Calculated properties

Crystal	Symmetry	System	Theory	Remark	Lattice thermal conductivity along the a axis within a single 100 nm grain [W/m-K]	Lattice thermal conductivity along the b axis within a single 100 nm grain [W/m-K]	Lattice thermal conductivity along the c axis within a single 100 nm grain [W/m-K]
monoclinic Sr2CoUO6	P21/c	at 600 kelvin	r2SCAN+U	-	1.8	1.6	1.7
AlH3	R-3c	at 600 K	DFT-r2SCAN	-	19	19	26
trigonal ZnBeSe2	P3m1	at 600 kelvin	DFT-r2SCAN	-	6.5	6.5	4.2
GaO	P41212	at 300 K	DFT-r2SCAN	-	4.2	4.2	6.2
Na6ZnS4	P63mc	at 300 K	DFT-r2SCAN	-	1.3	1.3	1.4
SrCa2S3	P-3m1	at 600 K	DFT-r2SCAN	-	3.7	3.7	2.4
orthorhombic CuMnSnS4	Imma	at 300 kelvin	DFT-r2SCAN	metallic, and in good metals electrons carry most of the heat; the lattice part leaves out scattering by electrons, so may be too high	2.6	3.2	2.6
monoclinic Sb2O5	C2/c	at 600 kelvin	DFT-r2SCAN	-	4.5	5.6	6.6
rhombohedral Ac2SiI2	R-3m	at 600 kelvin	r2SCAN+rVV10	-	1.4	1.4	0.25
MgZnSe2	Pmn21	at 300 K	r2SCAN+rVV10	-	7.4	5.4	6.0
orthorhombic KHo2CuSe4	Cmcm	at 600 kelvin	r2SCAN+rVV10	-	1.4	0.64	0.73
α-FeSO4	-	at 300 kelvin	r2SCAN+U	-	5.5	3.5	4.1
triclinic CuU3O10	P-1	at 300 kelvin	DFT-r2SCAN	-	3.1	2.7	3.3
LaTa7O19	P-6c2	at 300 K	DFT-r2SCAN	-	1.2	1.2	2.0
monoclinic LiAsO3	C2/c	at 300 kelvin	DFT-r2SCAN	-	1.4	1.3	2.5
monoclinic LaEr3S6	P21/m	at 300 kelvin	DFT-r2SCAN	-	1.6	3.1	2.1
monoclinic CaSc2Te4	P2/m	at 600 kelvin	r2SCAN+rVV10	-	1.9	2.4	1.3
triclinic Ni9O10	P-1	at 300 kelvin	r2SCAN+U	-	7.9	8.0	6.6
orthorhombic MnV2O5	Cmcm	at 300 kelvin	r2SCAN+U	-	6.1	5.9	6.2
orthorhombic YWN3	Ama2	at 600 kelvin	DFT-r2SCAN	-	4.0	1.8	1.5
trigonal Ca3Te2S	P-3m1	at 600 kelvin	r2SCAN+rVV10	-	1.8	1.8	1.5
monoclinic FeV2O6	C2/m	at 300 kelvin	r2SCAN+U	-	3.1	6.1	3.0
monoclinic CaW2O6	C2/m	at 300 kelvin	r2SCAN+U	-	5.0	5.5	2.6
triclinic Lu4Hf3O12	P-1	at 300 kelvin	DFT-r2SCAN	-	3.5	3.9	3.2
BaNiMo2O8	R-3	at 300 K	r2SCAN+U	-	1.7	1.7	1.1
tetragonal K4CoO4	P42/nmc	at 300 kelvin	r2SCAN+U	-	1.3	1.3	1.2
monoclinic Ge2TeS2	Cc	at 600 kelvin	r2SCAN+rVV10	-	0.37	0.46	0.34
rhombohedral NaSr3NbO6	R-3c	at 600 kelvin	DFT-r2SCAN	-	1.8	1.8	1.9
rhombohedral MgSnO3	R3c	at 300 kelvin	DFT-r2SCAN	-	8.4	8.4	9.8
orthorhombic FrLaF4	Pnma	at 300 kelvin	DFT-r2SCAN	-	1.1	2.1	0.73
tetragonal Zn2SnSiAs4	I-42m	at 600 kelvin	DFT-r2SCAN	-	4.3	4.3	3.2
Zn2Mn3O8	P63mc	at 600 K	r2SCAN+U	-	5.6	5.6	2.8